First-principles data

Compound; Symmetry; Method; Result
hexagonal ZrO; P-62m; r²SCAN; "threshold photon energy ħω_ib for interband absorption 0.71 eV; solar absorptivity of the opaque material 51 %; luminous transmittance T_lum for a 10 nm thin film 14 %; hyperbolic spectral bandwidth Δ(ħω) 0.00 eV; average interband contribution to Im(ε) in the 800–2500 nm range 3.7"
monoclinic calcium tantalum vanadium oxide Ca2Ta2VO8; C2/c; r2SCAN+U; "energy above hull (E_hull) 95 meV per atom; theoretical density 6.44 g cm⁻³; ΔH_f (incl. SOC) -3.129 eV/atom"